Computed values

Formula	Symmetry	Functional	Result
AgF9K3Zn2	P-3m1, #164	r²SCAN	plasma frequency ω_p 0.99 eV; Fermi-surface rms average of v_F 1.85 ×10⁵ m/s; product of resistivity and mean free path 98.0 ×10⁻¹⁶ Ω m²; minimum plasma frequency 0.55 eV; largest intraband plasma frequency 1.14 eV; ρλ product along the best axis 73.6 ×10⁻¹⁶ Ω m²
Co4InS8	F-43m, #216	r²SCAN	plasma frequency ω_p 1.05 eV; Fermi-surface rms average of v_F 0.91 ×10⁵ m/s; product of resistivity and mean free path 45.0 ×10⁻¹⁶ Ω m²; degree of transport spin polarisation -87 %
C2FeTa4	Cmcm, #63	r²SCAN	plasma frequency ω_p 3.14 eV; Fermi-surface rms average of v_F 3.46 ×10⁵ m/s; product of resistivity and mean free path 19.3 ×10⁻¹⁶ Ω m²; minimum plasma frequency 2.62 eV; largest intraband plasma frequency 3.66 eV; ρλ product along the best axis 15.0 ×10⁻¹⁶ Ω m²
Ag6InLa2	P-3m1, #164	r²SCAN	plasma frequency ω_p 3.79 eV; Fermi-surface rms average of v_F 4.96 ×10⁵ m/s; product of resistivity and mean free path 18.7 ×10⁻¹⁶ Ω m²; minimum plasma frequency 3.60 eV; largest intraband plasma frequency 4.15 eV; ρλ product along the best axis 17.8 ×10⁻¹⁶ Ω m²
Sc3Zr2Bi3	P63/mcm	r²SCAN	plasma frequency ω_p 2.80 eV; Fermi-surface rms average of v_F 3.97 ×10⁵ m/s; product of resistivity and mean free path 26.6 ×10⁻¹⁶ Ω m²; minimum plasma frequency 2.33 eV; largest intraband plasma frequency 3.55 eV; ρλ product along the best axis 18.7 ×10⁻¹⁶ Ω m²
CoPdTi	C2/m, #12	r²SCAN	plasma frequency ω_p 2.31 eV; Fermi-surface rms average of v_F 2.04 ×10⁵ m/s; product of resistivity and mean free path 21.2 ×10⁻¹⁶ Ω m²; minimum plasma frequency 2.06 eV; largest intraband plasma frequency 2.52 eV; ρλ product along the best axis 18.1 ×10⁻¹⁶ Ω m²
Hf2BSe	R-3m	r²SCAN	plasma frequency ω_p 4.61 eV; Fermi-surface rms average of v_F 6.87 ×10⁵ m/s; product of resistivity and mean free path 15.9 ×10⁻¹⁶ Ω m²; minimum plasma frequency 1.86 eV; largest intraband plasma frequency 5.49 eV; ρλ product along the best axis 11.3 ×10⁻¹⁶ Ω m²
MoV5	C2/m, #12	r²SCAN	plasma frequency ω_p 4.24 eV; Fermi-surface rms average of v_F 2.93 ×10⁵ m/s; product of resistivity and mean free path 8.87 ×10⁻¹⁶ Ω m²; minimum plasma frequency 3.76 eV; largest intraband plasma frequency 4.78 eV; ρλ product along the best axis 7.37 ×10⁻¹⁶ Ω m²
V6SnSi	Pm-3	r²SCAN	plasma frequency ω_p 3.20 eV; Fermi-surface rms average of v_F 2.26 ×10⁵ m/s; product of resistivity and mean free path 12.1 ×10⁻¹⁶ Ω m²; degree of transport spin polarisation -18 %
NbTaZn2	P4/mmm, #123	r²SCAN	plasma frequency ω_p 5.65 eV; Fermi-surface rms average of v_F 6.88 ×10⁵ m/s; product of resistivity and mean free path 11.0 ×10⁻¹⁶ Ω m²; minimum plasma frequency 3.50 eV; largest intraband plasma frequency 6.47 eV; ρλ product along the best axis 8.65 ×10⁻¹⁶ Ω m²
IrMn2Rh9	P4/mmm, #123	r²SCAN	plasma frequency ω_p 4.48 eV; Fermi-surface rms average of v_F 3.20 ×10⁵ m/s; product of resistivity and mean free path 8.49 ×10⁻¹⁶ Ω m²; minimum plasma frequency 3.35 eV; largest intraband plasma frequency 4.95 eV; ρλ product along the best axis 7.01 ×10⁻¹⁶ Ω m²
ScZrZn4	Immm	r²SCAN	plasma frequency ω_p 4.32 eV; Fermi-surface rms average of v_F 4.35 ×10⁵ m/s; product of resistivity and mean free path 11.9 ×10⁻¹⁶ Ω m²; minimum plasma frequency 3.94 eV; largest intraband plasma frequency 4.91 eV; ρλ product along the best axis 8.61 ×10⁻¹⁶ Ω m²